Calculated properties

When a (110)-oriented surface of cubic Cu1 Ni1 Sn1 Ti1 (F-43m) is calculated with r²SCAN, the r2SCAN E_ads(H2, molecular) is -0.40 eV. We ran r2SCAN+rVV10 on monoclinic Eu1 Te4 Y2 (P2/m) and found that its Eu 5d partial density of states at the Fermi level per eV per Eu atom is 0.008, its Eu 4f partial density of states at the Fermi level per eV per Eu atom is 1.04, its Y 4d partial density of states at the Fermi level per eV per Y atom is 0.011, its Te 5s partial density of states at the Fermi level per eV per Te atom is 0.00 and its Te 5p partial density of states at the Fermi level per eV per Te atom is 0.007. When rhombohedral Al1 B4 P1 Sb4 (R3m) is calculated with BLYP, the DOS near E_F (about ±0.2 eV) is 0.140 states/eV per atom. When MgS2 (R-3m) is calculated with DFT-LDA, the calculated electronic band gap is 0.85 eV.